{"compound": "TaAuAl", "space_group": "P63/mmc", "method": "HSE06", "near-Fermi-level density of states (DOS, window half-width ≈ 0.2 eV) [states/eV per atom]": 0.332, "shear modulus (VRH average) [GPa]": 82.53, "modulus of elasticity (Hill average) [GPa]": 215.2, "elastic modulus C11 [GPa]": 300.4, "elastic modulus C12 [GPa]": 147.7, "elastic modulus C13 [GPa]": 114.6}
{"compound": "FrKHfO3", "space_group": "Cmcm", "method": "r²SCAN", "number of 3p electrons per potassium atom in filled states": 6.0, "centroid of the occupied K 3p PDOS (E_VBM = 0) [eV]": -11.93, "number of 5d electrons per hafnium atom in filled states": 1.9, "centroid of the occupied Hf 5d PDOS (E_VBM = 0) [eV]": -2.17, "number of 2p electrons per oxygen atom in filled states": 5.1, "centroid of the occupied O 2p PDOS (E_VBM = 0) [eV]": -1.35}
{"compound": "ScZr9In2", "space_group": "P4/mmm", "method": "r²SCAN", "ωp [eV]": 2.55, "√⟨v_F²⟩ [×10⁵ m/s]": 2.32, "product of resistivity and mean free path [×10⁻¹⁶ Ω m²]": 19.8, "minimum plasma frequency [eV]": 2.20, "ħω_p (max) [eV]": 2.71, "ρλ product along the best axis [×10⁻¹⁶ Ω m²]": 17.3}
{"compound": "NaAlPH", "space_group": "P63mc", "system": "at 7.5 GPa", "method": "MACE-MPA-0 (machine-learned potential)", "V/N [Å^3/atom]": 14.9}
{"compound": "ordered Ta0.75Nb0.25Pd2", "space_group": "Immm", "method": "r2SCAN+SOC", "remark": "doubtful: it includes the strain energy of another functional's geometry", "heat of formation [eV/atom]": -0.44}
{"compound": "Ca4MnTa3N8", "space_group": "R-3m", "method": "r²SCAN", "ωp [eV]": 3.54, "√⟨v_F²⟩ [×10⁵ m/s]": 4.84, "product of resistivity and mean free path [×10⁻¹⁶ Ω m²]": 20.7, "minimum plasma frequency [eV]": 3.21, "ħω_p (max) [eV]": 3.70, "ρλ product along the best axis [×10⁻¹⁶ Ω m²]": 19.1}
{"compound": "Zr3Fe2In3", "space_group": "P-62m", "method": "r2SCAN + SOC", "orbital moment per Fe atom (M ∥ c) [μ_B]": 0.046, "m_orb(Fe) for M ∥ a [μ_B]": 0.066}
{"compound": "EuPt4In", "space_group": "F-43m", "method": "r²SCAN", "imaginary part of the interband dielectric function at 0.5 eV": 63, "imaginary part of the interband dielectric function at 0.75 eV": 61, "imaginary part of the interband dielectric function at 1 eV": 40, "imaginary part of the interband dielectric function at 1.25 eV": 27, "imaginary part of the interband dielectric function at 1.5 eV": 22, "imaginary part of the interband dielectric function at 2 eV": 26}
{"compound": "Ba2MgAs2", "space_group": "Cmc21", "method": "r2SCAN and r2SCAN+rVV10", "remark": "signs depend on the cell's orientation", "EO coefficient r33 [pm/V]": -3.63, "EO coefficient r23 [pm/V]": 2.06, "EO coefficient r42 [pm/V]": 1.92, "EO coefficient r13 [pm/V]": 1.46, "EO coefficient r51 [pm/V]": 1.14}
{"compound": "K2BiSbS2Te2", "space_group": "Pm", "system": "1 + 1 superlattice", "method": "HSE06", "electron effective mass m* [m0]": 0.20}
{"compound": "Nb3VTe8", "space_group": "P-6m2", "method": "PBEsol+DMFT", "calculated VBM–CBM gap [eV]": 0.00}
{"compound": "CaSc2O4", "space_group": "Cmcm", "system": "interstitial O", "method": "HSE06", "trap level Et − Ev (+2/+1) [eV]": 0.29, "trap depth Ec − Et (+2/+1) [eV]": 4.19, "trap level Et − Ev (+1/0) [eV]": 0.46, "donor ionization energy (+1/0) [eV]": 4.03, "trap level Et − Ev (0/-2) [eV]": 3.03, "trap depth Ec − Et (0/-2) [eV]": 1.46}
{"compound": "USc2NbC4", "space_group": "P2/m", "method": "r²SCAN", "unscreened Drude ħω_p [eV]": 3.15, "minimum Drude plasma frequency over polarization directions [eV]": 2.58, "lowest plasmon excitation energy [eV]": 19.32, "solar absorptance αs (opaque) [%]": 54, "visible transmittance T_vis at a film thickness of 10 nm [%]": 25, "hyperbolic spectral bandwidth Δ(ħω) [eV]": 0.00}
{"compound": "TlCrGeS3", "space_group": "P21/m", "method": "r²SCAN", "mean Bader basin volume V_Bader of Tl [Å3]": 30.6, "mean Bader basin volume V_Bader of Cr [Å3]": 9.8, "mean Bader basin volume V_Bader of Ge [Å3]": 16.8, "mean Bader basin volume V_Bader of S [Å3]": 25.9}
{"compound": "bilayer ZrNI", "method": "r2SCAN+rVV10", "remark": "this method failed a lab check: normal stiffness", "perpendicular interlayer spring constant per unit area (k⊥) [GPa/nm]": 37.1}
{"compound": "LaLu3O6", "space_group": "R3", "system": "on the lattice of LaY3O6", "method": "r²SCAN", "total (electronic + ionic) dielectric constant": 20.5}
{"compound": "BaGa2Te4", "space_group": "Cccm", "system": "at 300 K", "method": "r2SCAN+rVV10", "median free path of the heat carriers [nm]": 29, "thermal-conductivity-weighted median phonon group velocity [km s⁻¹]": 1.5, "median phonon lifetime (heat-carrying modes) [ps]": 19}
{"compound": "Ca2ScAg3", "space_group": "P4/mmm", "method": "r²SCAN", "Ca 3d projected DOS at the Fermi level (states/eV per Ca atom)": 0.70, "Sc 3d projected DOS at the Fermi level (states/eV per Sc atom)": 0.94, "Ag 4d projected DOS at the Fermi level (states/eV per Ag atom)": 0.043}
{"compound": "Y3ScO6", "space_group": "Ia-3", "method": "r²SCAN", "V/N [Å^3/atom]": 14.2}
{"compound": "MoO2Te", "space_group": "P-1", "system": "at 600 K", "method": "r2SCAN+U", "50% quantile of the κL-weighted phonon frequency distribution [1/cm]": 78, "90% quantile of the κL-weighted phonon frequency distribution [1/cm]": 222}
{"compound": "K2VI4Br2", "space_group": "C2/m", "method": "r2SCAN+U+rVV10", "formation energy relative to the convex hull [meV/atom]": 84, "mass per unit volume [g cm⁻³]": 4.22, "formation energy with SOC [eV/atom]": -1.072}
{"compound": "La2Pd2SnP", "space_group": "P-6m2", "method": "r²SCAN", "compression modulus [GPa]": 88}
{"compound": "ordered HgTe0.25Se0.25S0.5", "space_group": "I-42m", "method": "r2SCAN + SOC", "remark": "The undoped crystal's own electrons and holes change the coefficient by 10 μV/K or more up to 10¹⁹ per cm³ at 300 K, up to 10²⁰ at 600 K and up to 10²⁰ at 900 K, and the second set's often at heavier doping and lower temperature too. Those values, of which some even have their sign reversed, hang on the gap, and on giving electrons and holes the same relaxation time. r2SCAN usually makes a gap too narrow", "intrinsic Seebeck coefficient at 300 K with DOS scattering [uV/K]": -115, "intrinsic Seebeck coefficient at 600 K with DOS scattering [uV/K]": -87, "intrinsic Seebeck coefficient at 900 K with DOS scattering [uV/K]": -73}
{"compound": "ordered Mg0.2Cd0.8S", "space_group": "R3m", "system": "F_S defect, site 3a at 0 0 0.35, in the growth that favours it most", "method": "r2SCAN+rVV10 with HSE06 band edges", "formation energy E_f of the defect with charge +1 for a Fermi level at the top of the valence band [eV]": 0.15, "formation energy E_f of the defect with charge 0 for a Fermi level at the top of the valence band [eV]": 2.38, "formation energy E_f of the defect with charge -1 for a Fermi level at the top of the valence band [eV]": 4.38}